Compound  Space group  Case  Theory  Result  experiment
trigonal AgSbP2S6  P-31c  -  r2SCAN+rVV10  crystal density 3.58 g/cc; E_compound − E_competing phases -3 meV per atom; atomisation energy per atom 3.44 eV atom⁻¹  -
tetragonal TlSbO4  I4_1md  -  r2SCAN+rVV10  crystal density 8.39 g/cc; atomisation energy per atom 4.00 eV atom⁻¹  -
M'-yttrium tantalate  -  -  AM05  directional harmonic mean hole mass ⟨1/m_h*⟩⁻¹ 1.874 m_0  -
ilmenite-type zinc metasilicate  -  -  PBEsol  Voigt–Reuss–Hill shear modulus 67.69 GPa; Young's modulus E in the Hill approximation 182.9 GPa; elastic tensor component C11 430.7 GPa; elastic tensor component C12 163.1 GPa; elastic tensor component C13 96.95 GPa  -
zinc-blende indium antimonide  -  external pressure of 2 GPa  PBEsol  lattice parameter along the a axis 6.431 angstrom; crystal density 5.909 g/cc; average nearest-neighbor distance 2.784 angstrom; shortest center-to-vertex distance in the Sb coordination polyhedron 2.784 angstrom; maximum distance from Sb to its first-shell neighbors 2.784 angstrom; volumetric strain -4.142 %  InSb (F-43m) at ambient pressure: density = 5.789 g/cm³ (single crystal, 293 K); InSb (zincblende, F-43m) at ambient pressure: a = 6.479 Å
monoclinic Cu2As4S3Cl2  P2_1/m  (001) surface plane  HSE06, with the vacuum from r2SCAN+rVV10  surface ionization potential from the HSE06 hybrid functional 6.48 eV; depth of the HSE06 conduction band edge below the vacuum level at the most stable surface 3.88 eV  -
TaRh2B2  P31  -  r2SCAN  square root of the Fermi-surface average of v_F² 1.74 10⁵ m/s  -
tetragonal Rb2CuFeC6N6  I4/mmm  -  r2SCAN  highest magnetic moment on any atom 0.73 Bohr magnetons; saturation magnetization 0.04 T  -
tetragonal Mg-Ir-Sn compound MgIrSn4  I4/mcm  -  r2SCAN  average volume per atom 22.4 Å³ per atom  -
tetragonal manganese vanadium oxide MnV2O4  I4_1/a  u: 6.4, double counting: following, kelvin: 600  PBEsol+DMFT at 600 K with U = 6.4 eV  proportion of states on the magnetic ions at the poorer edge of the DMFT band gap, defined as 0 if the gap is absent or set by a broad band 85 %  -
orthorhombic rubidium strontium calcium chloride RbSrCaCl5  Ima2  -  r2SCAN+rVV10  crystal density 3.04 g/cc; E_compound − E_competing phases 38 meV per atom; atomisation energy per atom 4.16 eV atom⁻¹  -
tetragonal indium gallium telluride InGaTe5  I-4  -  r2SCAN+rVV10  crystal density 5.92 g/cc; E_compound − E_competing phases 2 meV per atom; atomisation energy per atom 2.89 eV atom⁻¹  -